Computed values

1. NH₄(HF)₃F in R3c, rhombohedral: HSE calculated band gap 9.8 eV
2. C15H9N in Fdd2: HSE calculated least direct gap 3.41 eV, calculated band gap with spin-orbit coupling 2.95 eV
3. ZrP₂S₇ in Fddd, orthorhombic, V_S⁰, Wyckoff site 32h, x = 0.09, y = 0.34, z = 0.73, sulfur-rich growth: r²SCAN+rVV10 formation energy 1.2 eV
4. Fm-3m PbS(100) on I4/mmm Ca4As2O(001): r²SCAN+rVV10 work of separation 0.666 J/m², shortest distance across 2.78 Å, interface dipole 0.664 eV
5. wurtzite AlN in P6₃mc, hexagonal, Sc_Al–Sc_Al: HSE net spin moment (charge 0) 0 μB, net spin moment (charge -1) 1 μB
6. La₄GeAs₂S in P2/m, monoclinic: r²SCAN+rVV10 elastic constant (C46) 17.5 GPa
7. Sc3TiZn4 in P4/mmm: r²SCAN volume 18 Å³/atom
8. LaGaOS₂ in Pca2₁, orthorhombic, at 300 kelvin: r²SCAN median speed (heat carriers along the worst direction) 1.8 km/s, median lifetime (heat carriers along the worst direction) 49 ps
9. HgCd₂O₃ in R3̄m, rhombohedral, V_O, Wyckoff site 3b, x = 0, y = 0, z = 0.5, at equilibrium with the host's decomposition phases: r²SCAN with HSE06 band edges (remark: further charges may be stable) formation energy with Fermi level at valence band top (charge +2) -1.02 eV, formation energy with Fermi level at valence band top (charge +1) 0.22 eV, formation energy with Fermi level at valence band top (charge 0) 1.51 eV
10. Ca₂CrNbO₆ in P2₁/c, monoclinic, Nb 3d5/2 XPS peak: HSE binding energy from the valence band top 203.72 eV
11. 2H-TaS2 in P63/mmc, Sb substituting for S, 1 in 16: rVV10 (remark: doubtful: the cells may differ in a second way, such as a distortion that only some of them made, so their differences needn't come from the stated change) density of states within about 0.4 eV of the Fermi level 0.657 states/eV per atom
12. SrAg₂Zn₉ in R3̄m, rhombohedral: r²SCAN wavelength (dip in reflectance) 670 nm, reflectance (dip in reflectance) 64 %